Computed values

Y₂ScAlO₆ (C2/m, No. 12) | DFT-HSE06 | mean bond length between the Y site and its 5 nearest neighbours 2.292 Å